Computed values

[r2SCAN+rVV10] cubic ZrN(100)/cubic SiC2N4(100): minimum distance across the interface d_min = 2.17 angstrom, interface dipole = -4.86 eV
[DD-RSH-CAM] c-Zr3N4 (space group I-43d), +0.5% biaxial strain in the (110) plane: computed direct band gap = 1.518 eV [experiment: unstrained Zr3N4 (cubic Th3P4 type, I-43d): band gap 1.6 eV (direct; spectroscopy combined with theory, soft X-ray spectroscopy)]
[PET-OMAD-S (machine-learned potential)] zinc-blende AlP (space group F-43m), -3% biaxial strain in the (111) plane: directionally averaged lattice thermal conductivity κ_L at 300 K = 86.73 W/(m·K), in-plane (⊥ c) lattice thermal conductivity at 300 K = 83.78 W/(m·K), κ_L,c(300 K) = 92.63 W/(m·K), isotropic average of the lattice thermal conductivity tensor at 300 K in the absence of isotopic disorder = 86.73 W/(m·K) [experiment: unstrained AlP (F-43m): thermal conductivity 0.9 W/(cm K) (300 K); unstrained AlP (cubic, F-43m): thermal conductivity 92 W/(m K); unstrained AlP (sphalerite, F-43m): thermal conductivity 92 W/(m K) (300 K)]
[r2SCAN+rVV10] P4/nmm ZrS(001) on Fm-3m Ni(100): W_sep = 2.68 J m⁻², minimum distance across the interface d_min = 2.27 angstrom, contact potential difference (CPD) = -1.55 eV
[r2SCAN meta-GGA] monoclinic SrCu2(SeO3)2Cl2 (space group P21), (100) slab, top layer O, then SrSeCl: Δz of surface O (positive away from the slab center) = -0.15 angstrom
[r2SCAN meta-GGA] trigonal ordered Ta1.5Nb0.5CAs (space group P3m1): ρ × λ (worst axis) = 13.6 ×10⁻¹⁶ Ω m²
[r2SCAN+rVV10 shifted to the HSE06 gap] orthorhombic Rb2NaCaCl5 (space group Cmcm): refractive index along the a axis at 589 nm = 1.65, refractive index n along [010] at λ = 589 nm = 1.64, real part of the refractive index for E ∥ c at 589 nm = 1.63
[DFT (PBEsol)] monoclinic Cd3HgZn2Te6 (space group Cm): average electron effective mass = 0.04 m_e
[r2SCAN with spin–orbit coupling] BiSbTe3 (space group R3m), holes (remark: The undoped crystal's own electrons and holes change the coefficient by 10 μV/K or more up to 10¹⁹ per cm³ at 300 K, up to 10²⁰ at 600 K and up to 10²⁰ at 900 K, and the second set's often at heavier doping and lower temperature too. Those values hang on the gap, and on giving electrons and holes the same relaxation time. r2SCAN usually makes a gap too narrow. HSE06 gives these bands a gap of 0.06 eV): maximum power factor per unit relaxation time (PF/τ) at 300 K = 16 ×10¹⁰ W/(m K² s), maximum power factor per unit relaxation time (PF/τ) at 600 K = 36 ×10¹⁰ W/(m K² s), maximum power factor per unit relaxation time (PF/τ) at 900 K = 62 ×10¹⁰ W/(m K² s)
[r2SCAN meta-GGA] monoclinic Tl2Zn(SO4)2·6H2O (space group P21/c): H–O nearest-neighbor distance = 0.98 angstrom, S–O nearest-neighbor distance = 1.48 angstrom, Zn–O nearest-neighbor distance = 2.04 angstrom, Tl–O nearest-neighbor distance = 2.79 angstrom
[r2SCAN meta-GGA] cubic TiCoPtAl (space group F-43m): incompressibility = 189 GPa
[r2SCAN meta-GGA] orthorhombic K2PbO3 (space group Cmc21): root-mean-square displacement of K along one axis at 298 K = 0.136 angstrom, root-mean-square displacement of Pb along one axis at 298 K = 0.098 angstrom, root-mean-square displacement of O along one axis at 298 K = 0.131 angstrom
[r2SCAN with HSE06 band edges] CaGa2As2 (space group R-3m), interstitial H, in the growth that favours it most: ΔE_f(q = +1) with the Fermi energy at the VBM = 2.18 eV, ΔE_f(q = 0) with the Fermi energy at the VBM = 1.49 eV, ΔE_f(q = -1) with the Fermi energy at the VBM = 1.50 eV
[HSE06 with spin–orbit coupling] tetragonal ZnSnP2 (space group P-4m2), holes: Seebeck coefficient at 600 K and a carrier concentration of 1e+18 cm⁻³ = 604 μV K⁻¹, Seebeck coefficient at 600 K and a carrier concentration of 1e+19 cm⁻³ = 408 μV K⁻¹, Seebeck coefficient at 600 K and a carrier concentration of 1e+20 cm⁻³ = 224 μV K⁻¹, Seebeck coefficient at 600 K and a carrier concentration of 1e+21 cm⁻³ = 81 μV K⁻¹
[r2SCAN with HSE06 band edges] Mg2VN3 (space group Cmc21), O on N's site, site 8b at 0.15 0.18 0.58 (remark: further charges may be stable): (0/1+) CTL above the VBM = 2.29 eV, (0/1+) CTL below the CBM = 0.77 eV
[r2SCAN meta-GGA] monoclinic Sc3ZrSn (space group P21/m), Mössbauer signal from 119Sn nuclei: Sn isomer shift relative to CaSnO3 or SnO2 = 1.59 mm/s, tin quadrupole splitting Δ = 0.23 mm/s, Sn-site V_zz = -2.74 ×10²¹ V/m², quadrupole asymmetry parameter for tin = 0.19
[r2SCAN+rVV10 and r2SCAN] monoclinic Sn2S3 (space group P21/m): frequency of the strongest IR mode = 200 1/cm, I_IR of the strongest band = 678 km/mol, total intensity of the IR-active modes = 2791 km/mol, frequency of the highest polar LO mode = 326 1/cm
[r2SCAN+rVV10] Bi(0001) on a HfO2(001) (tetragonal zirconia structure) substrate (remark: this method failed a lab check: a work of adhesion's change between two substrates): W_sep = 0.380 J m⁻², work of adhesion (limited to the metal's work of cohesion) = 0.383 J m⁻²
[MACE-MPA-0 (machine-learned potential)] monoclinic BaSr4N2O2 (space group C2/m): ΔH_f = -1.36 eV/atom
[DFT (PBEsol)] CaBe5 (space group P6/mmm): magnetic moment = 0.00 μ_B/atom
[r2SCAN meta-GGA] rhombohedral Fe3GaC (space group R-3m): magnetic moment = 0.00 μ_B/atom
[r2SCAN meta-GGA] tetragonal Rb2LiIrCl6 (space group I4/m) (remark: doubtful): frequency of the lowest Γ-point optical mode (negative values denote imaginary frequencies) = 27.57 1/cm, direction-averaged optical dielectric constant = 3.209, n_∞ (orientational average) = 1.792
[r2SCAN with HSE06 band edges] tetragonal YPS4 (space group I41/acd), substitutional Hf on the Y site (HfY), site 8a at 0 0.25 0.38 (remark: further charges may be stable): (1-/1+) CTL above the VBM = 2.40 eV, (1-/1+) CTL below the CBM = 0.81 eV
[r2SCAN+rVV10] hexagonal CdSe (space group P63mc), at 300 K: κ_lat (a axis) = 5.0 W/(m·K), κ_lat (b axis) = 5.0 W/(m·K), lattice part of the thermal conductivity along c = 5.4 W/(m·K) [experiment: CdSe (hexagonal, point group 6mm, P63mc): thermal conductivity 6.2 W/(m K) (single crystal, in the basal plane, 293 K), thermal conductivity 6.9 W/(m K) (single crystal, along c, 293 K)]